Compound; Space group; Functional; Result
monoclinic Ba2MnZrS6; P21/c; r2SCAN; "Ba 5d projected DOS at the Fermi level (states/eV per Ba atom) 0.023; Mn 3d projected DOS at the Fermi level (states/eV per Mn atom) 0.053; Zr 4d projected DOS at the Fermi level (states/eV per Zr atom) 0.025; S 3p projected DOS at the Fermi level (states/eV per S atom) 0.15"
hexagonal Mg2Cu3Ge; P63/mmc; r2SCAN; "Cu 3d projected DOS at the Fermi level (states/eV per Cu atom) 0.067; Ge 4s projected DOS at the Fermi level (states/eV per Ge atom) 0.018; Ge 4p projected DOS at the Fermi level (states/eV per Ge atom) 0.40"